Computed values

ordered HfTe1.25S0.75 (Cm, No. 8) by rVV10 → conventional cell volume 687.5 Å³, number of atoms in the cell 24
HgInSb (C2/m, No. 12) by WC → cell volume 308.7 Å³, number of atoms in the cell 12, volume per atom 25.72 Å³
C3SbTi4 (R-3m, No. 166) by r2SCAN → unit-cell volume (hexagonal axes, Z = 3) 303.2 Å³
InPd6Te (P4/mmm) by HSE06 → volume of the conventional unit cell (Z = 1) 129.7 Å³, volume per atom 16.21 Å³
Ca2ScAg4Ge3 (P-4m2) by PET-MAD-S 1.6 (machine-learned potential) → unit cell volume (10 atoms) 212.1 Å³
VRh (P2/m) by vdW-DF3-opt1 → unit cell volume 79.73 Å³, number of formula units Z 3
OTi (Pm-3m, No. 221) by AM05 → conventional cell volume 66.00 Å³, number of atoms in the cell 6
FeO2Sr (P4/mmm, No. 123) by PET-OMat-S (machine-learned potential) → unit cell volume (Z = 1) 57.33 Å³, volume per atom 14.33 Å³
K3PaPu2S6 (C2/m, No. 12) by r2SCAN+rVV10 → cell volume (24 atoms) 643.0 Å³
Al2AsGa2Sb3 (P3m1, No. 156) by r2SCAN → volume of the conventional unit cell 221.3 Å³, number of formula units Z 1
AuRuZn2 (Fm-3m, No. 225) by rMS-RPBEl → cell volume 227.0 Å³, number of atoms in the cell 16
Co2AlSn (I4/mmm) by PET-OMat-S (machine-learned potential) → unit cell volume (Z = 8) 437.1 Å³, volume per atom 13.66 Å³